Simulation summary

Task: estimate the r²SCAN+SOC result for AuCu2Li [I-4m2, #119].
Answer: volume of the conventional unit cell 104.5 Å³, number of formula units Z 2 and volume per atom 13.07 Å³

Task: estimate the TPSS result for CaY2P [R-3m, #166].
Answer: cell volume (hexagonal axes) 378.1 Å³, number of atoms in the cell 12 and volume per atom 31.51 Å³

Task: estimate the r2SCAN result for NbMo6Cr [Amm2, #38].
Answer: cell volume V 247.5 Å³ and number of atoms in the cell 16

Q: What does r²SCAN+rVV10 give for CaRuSiH [P4/nmm]?
A: The unit cell volume (8 atoms) is 129.6 Å³ and the volume per atom is 16.20 Å³.

Task: estimate the PET-OMAD-S (machine-learned potential) result for Si [Ia-3].
Answer: cell volume V 287.4 Å³ and number of atoms in the cell 16

Q: What does PET-MAD-S 1.6 (machine-learned potential) give for Tl3AsSeS2 [Cm, #8]?
A: The volume of the unit cell (Z = 2) is 401.0 Å³.

Q: What does rVV10 give for C14H12N2S4 [P-1, #2]?
A: The volume of the unit cell (Z = 1) is 351.3 Å³.

Q: What does HSEsol give for Zr2CoIr3In2 [C222]?
A: The unit-cell volume is 258.7 Å³ and the number of formula units Z is 2.

Task: estimate the PBEsol result for Ga3SiCPN2 [Pm, #6].
Answer: volume of the unit cell (8 atoms) 102.9 Å³ and volume per atom 12.86 Å³

Task: estimate the r²SCAN+rVV10 result for Sr2PuBr6 [C2/m].
Answer: cell volume (18 atoms) 646.0 Å³

Q: What does HSE06 give for PtCd3Ag [Cm, #8]?
A: The unit cell volume (Z = 2) is 185.9 Å³.

Q: What does LDA give for PbSnAsF [Amm2, #38]?
A: The conventional cell volume (8 atoms) is 179.6 Å³.

Q: What does PBEsol give for ZrSi3O8 [Pm, #6]?
A: The unit cell volume is 167.6 Å³, the number of atoms in the cell is 12 and the volume per atom is 13.96 Å³.

Task: estimate the SevenNet-0 (machine-learned potential) result for BaCuCrS3 [P2_1/m, #11].
Answer: volume of the unit cell 248.8 Å³ and number of atoms in the cell 12

Task: estimate the r2SCAN result for Ba5Sc2NbO9Br2 [P4mm, #99].
Answer: volume of the conventional unit cell (19 atoms) 345.4 Å³ and volume per atom 18.18 Å³

Q: What does r2SCAN give for LiTiTa3N5 [C2/m]?
A: The unit cell volume is 800.0 Å³ and the number of formula units Z is 8.

Task: estimate the PBE result for tetragonal thallium monoselenide [I4/mcm, #140].
Answer: unit cell volume (Z = 8) 487.2 Å³

Q: What does r2SCAN give for La2PdPt3Si4 [P-4m2, #115]?
A: The unit-cell volume (Z = 1) is 183.0 Å³ and the volume per atom is 18.30 Å³.

Q: What does r2SCAN give for tetramanganese nitride (Mn4N) [Pm-3m, #221] (remark: doubtful)?
A: The cell volume V (Z = 1) is 63.13 Å³.

Q: What does optB86b-vdW give for ZrCu3 [P6_3/mmc, #194]?
A: The unit cell volume is 116.2 Å³ and the number of formula units Z is 2.

Task: estimate the HSE06 result for tungsten diboride (WB2) [R-3m, #166].
Answer: volume of the unit cell (hexagonal axes, 18 atoms) 163.0 Å³

Q: What does PBEsol give for Ti3Ir2NiZn3 [P-62m, #189]?
A: The unit cell volume is 127.1 Å³ and the number of atoms in the cell is 9.

Task: estimate the SevenNet-l3i5 (machine-learned potential) result for vanadium(II) selenide (VSe) [P6_3/mmc, #194] (remark: not the ground state).
Answer: volume of the conventional unit cell 71.01 Å³ and number of atoms in the cell 4

Task: estimate the r²SCAN+rVV10 result for HgBe3Te4 [P6_3mc, #186].
Answer: unit cell volume (Z = 2) 401.8 Å³

Q: What does r2SCAN give for NaCo2S2 [P-3m1, #164]?
A: The volume of the conventional unit cell is 84.45 Å³, the number of atoms in the cell is 5 and the volume per atom is 16.89 Å³.

Task: estimate the r2SCAN result for NaN3 [R-3m].
Answer: unit cell volume (hexagonal axes) 172.1 Å³, number of atoms in the cell 12 and volume per atom 14.34 Å³

Q: What does PBEsol give for Co3Cu5 [P4mm, #99]?
A: The cell volume is 88.71 Å³, the number of formula units Z is 1 and the volume per atom is 11.09 Å³.

Q: What does r2SCAN give for Na2BaWO5 [Ama2, #40]?
A: The unit cell volume is 570.6 Å³ and the number of formula units Z is 4.

Task: estimate the r²SCAN+D3 result for Ca(OH)2·H2O [Cmc2_1, #36].
Answer: unit cell volume (32 atoms) 292.2 Å³ and volume per atom 9.130 Å³

Task: estimate the PBEsol result for KLaHf2O6 [P4/mmm, #123].
Answer: cell volume V (Z = 1) 135.8 Å³

Q: What does r2SCAN give for In3Na5O4 [Pmm2, #25]?
A: The cell volume V (12 atoms) is 213.8 Å³.

Task: estimate the MACE-MPA-0 (machine-learned potential) result for HfVO4 [Cmmm, #65].
Answer: unit cell volume 139.6 Å³ and number of formula units Z 2